Calculated properties

LiIr2Al4 (R-3m, #166) / DFT-r2SCAN / cell volume (hexagonal axes): 312.5 Å³ / number of formula units Z: 3 / volume per atom: 14.88 Å³
BaDy2O4 (Pnma, #62) / DFT-r2SCAN / unit cell volume: 435.1 Å³ / number of atoms in the cell: 28
Al2GaP2As (P3m1, #156) / PET-OMat-S+D3(BJ) (machine-learned potential) / volume of the conventional unit cell (6 atoms): 126.3 Å³
alpha-GeSe (Pnma) / rev-vdW-DF2 / cell volume: 187.2 Å³ / number of atoms in the cell: 8
WMo2B2 (Pmmn, #59) / DFT-r2SCAN / cell volume (10 atoms): 114.4 Å³
RaCuScSe3 (Cmcm) / r2SCAN+rVV10 / conventional cell volume: 590.2 Å³ / number of formula units Z: 4
AgCN (silver(I) cyanide) (P6mm, #183) / r2SCAN+D3(BJ) (remark: doubtful: it relaxed to a cell whose proportions differ from the given one's by over 8%) / unit cell volume: 50.15 Å³ / number of atoms in the cell: 3
Sr2ZnF6 (Cmce, #64) / DFT-r2SCAN / conventional cell volume (Z = 4): 503.3 Å³
AgHIF (Cmc2_1, #36) / r2SCAN+rVV10 / unit cell volume: 325.6 Å³ / number of atoms in the cell: 16
Mg2NiO4 (Cmmm, #65) / DFT (LDA) / cell volume V (14 atoms): 137.4 Å³
TiCoGe (Cmc21) / r2SCAN+rVV10 / unit cell volume: 164.4 Å³ / number of atoms in the cell: 12 / volume per atom: 13.70 Å³
rocksalt barium monotelluride (Fm-3m, #225) / revPBE+D3 / unit-cell volume (Z = 4): 337.0 Å³
VRh (Pmma) / N12 / volume of the unit cell (Z = 6): 159.3 Å³
Hf3Si2 (P4/mbm, #127) / AM05 / cell volume V (10 atoms): 175.2 Å³ / volume per atom: 17.52 Å³
Ba3In2As3P (C2, #5) / HISS / unit cell volume: 1140 Å³ / number of atoms in the cell: 36
Ac2HfN2O2 (I4/mmm, #139) / DFT-HSE06 / conventional cell volume: 228.5 Å³ / number of formula units Z: 2 / volume per atom: 16.32 Å³
MnGeF6 (P-1, #2) / HSEsol / conventional cell volume (Z = 1): 105.7 Å³ / volume per atom: 13.21 Å³
MgHgSn2As2P2 (C2, #5) / DFT-r2SCAN / cell volume V: 424.9 Å³ / number of formula units Z: 2 / volume per atom: 26.56 Å³
Hf4Co3Cu (Pmm2, #25) / DFT-r2SCAN / unit-cell volume (Z = 1): 128.3 Å³
Mg2CdS3 (Cc, #9) / r2SCAN+rVV10 / cell volume V: 559.0 Å³ / number of atoms in the cell: 24
Tl2TaOF5 (Cm, #8) / r2SCAN+rVV10 / volume of the conventional unit cell (18 atoms): 294.1 Å³ / volume per atom: 16.34 Å³
SnWS4 (P2/m) / optB88-vdW / volume of the unit cell: 131.2 Å³ / number of atoms in the cell: 6
NaMnF5 (C2/m, #12) / DFT-r2SCAN / volume of the unit cell (14 atoms): 188.2 Å³
Bi2CdS4 (R-3m, #166) / HSE06+D3 / conventional cell volume (hexagonal axes, Z = 3): 486.1 Å³ / volume per atom: 23.15 Å³